DFT results

r2SCAN with HSE06 band edges gives Lu(Ti) in Ti4Lu2O11 (C2/c, No. 15) (site 8f at 0.03 0.48 0.4) (remark: further charges may be stable) a ZPL (e⁻ capture at q = 0) of 3.83 eV, a reorganisation energy λ for electron capture by a centre of charge 0 of 1.23 eV, a mean phonon energy Eph for capture of an electron by the 0 charge state of 56 meV, a lower bound to the Huang-Rhys S factor for electron capture at a centre in charge state 0 of 21.8, a classical nonradiative multiphonon (NMP) barrier for electron capture in charge state 0 of 1.38 eV and an emission maximum assuming radiative electron capture by a center of charge 0 of 2.60 eV. EV93 predicts that W2Ge3 (C2/m, No. 12) has a DOS within ~0.2 eV of EF of 0.415 states/eV per atom. HSE06 predicts that Ge3Si (P3m1) has a calculated band gap of 0.72 eV. r²SCAN gives Al9Mn2Ba (P6/mmm, No. 191) a density of states at the Fermi level of 0.26 per eV per atom. r²SCAN gives ScYS (P3m1, No. 156) a ρλ along the worst axis of 97.2 ×10⁻¹⁶ Ω m². HISS predicts that LiY2AuO2Te2 (P-4m2) (remark: without LO-TO splitting) has a maximum zone-center phonon frequency (no LO-TO splitting) of 487 1/cm. HSE06+SOC gives p-type carriers in Ca2SrN2 (P-3m1, No. 164) a Seebeck coefficient at 300 K and a carrier concentration of 1e+18 cm⁻³ of 666 uV/K, a Seebeck coefficient at 300 K and a carrier concentration of 1e+19 cm⁻³ of 468 uV/K, a Seebeck coefficient at 300 K and a carrier concentration of 1e+20 cm⁻³ of 274 uV/K and a Seebeck coefficient at 300 K and a carrier concentration of 1e+21 cm⁻³ of 109 uV/K. HSE06 predicts that RhCe4Br5 (C2/m, No. 12) has a largest unsigned sphere-projected magnetic moment among cerium sites of 1.24 Bohr magnetons and a largest unsigned sphere-projected magnetic moment among rhodium sites of 0.17 Bohr magnetons. r²SCAN predicts that MnNi3 (Pmmn) has a plasma frequency of 5.16 eV, a Fermi-surface rms average of vF of 3.98 ×10⁵ m/s, a ρ·λ of 9.86 ×10⁻¹⁶ Ω m², a lowest plasma frequency ωp of 4.99 eV, a plasma frequency along the direction where it is highest of 5.37 eV and a ρ × λ (best axis) of 8.93 ×10⁻¹⁶ Ω m². r²SCAN gives AlRuZr (Cmcm, No. 63) a Zr-site Vzz of 7.35 ×10²¹ V/m², a zirconium electric field gradient (EFG) asymmetry parameter of 0.21, a magnitude of the Zr quadrupole coupling constant of 31.3 MHz, a highest pure quadrupole resonance frequency of zirconium of 9.30 MHz, a Ru-site Vzz of -3.17 ×10²¹ V/m² and a ruthenium electric field gradient (EFG) asymmetry parameter of 0.62. r2SCAN+rVV10 gives Rb2PuI4Br2 (C2/m) an electron effective mass m* of 40.00 mₑ. r²SCAN predicts that Ga4Ti2Er (I4/mmm, No. 139) has a σ_abs/V for a small spherical nanoparticle in water at λ = 400–700 nm of 14 μm²/μm³ and a σ_abs/V for a small spherical nanoparticle in water at λ = 700–1350 nm of 5.5 μm²/μm³. r²SCAN predicts that N2H9InP2O8 (Fdd2, No. 43) (remark: has imaginary modes; without LO-TO splitting) has a maximum zone-center phonon frequency (no LO-TO splitting) of 3342 1/cm. r2SCAN+U predicts that ZrFeSbO6 (P312, No. 149) has a shear modulus μ of 104 GPa, a modulus of elasticity in tension of 266 GPa, a ν of 0.28, a crystallographic density Dx of 5.82 g/cm³, a hydrostatic bulk modulus of 204 GPa and a universal elastic anisotropy (AU) of 0.42. r2SCAN+rVV10 gives tetragonal PbF4(001)/cubic LiF(100) an ideal work of separation of 0.151 J m⁻², a shortest nearest-neighbour distance across the interface of 2.54 Å and a dipole-induced potential shift at the interface of 0.458 eV. r2SCAN+rVV10 gives cubic Ag(100)/tetragonal LaOF(001) a shortest nearest-neighbour distance across the interface of 2.41 Å and a dipole-induced potential shift at the interface of -0.419 eV.